{"compound": "tetragonal Ba2CuAuO4", "space_group": "P4/mmm, no. 123", "system": "-1% biaxial strain parallel to (100)", "method": "PBEsol+DMFT", "electronic heat capacity coefficient γ [mJ/(mol K²)]": 21.672}
{"compound": "orthorhombic VNb", "space_group": "Cmmm, no. 65", "method": "PBEsol+DMFT", "electronic heat capacity coefficient γ [mJ/(mol K²)]": 9.918, "experimental value": "Nb0.5V0.5 (alloy, Im-3m): Sommerfeld coefficient = 8.16 mJ/(mol K²)"}
{"compound": "CaTi2In4", "space_group": "I4/mmm", "method": "PBEsol+DMFT", "electronic heat capacity coefficient γ [mJ/(mol K²)]": 21.392}
{"compound": "trigonal Mn2Ga2Si", "space_group": "P-3m1, no. 164", "method": "PBEsol+DMFT", "electronic heat capacity coefficient γ [mJ/(mol K²)]": 58.05}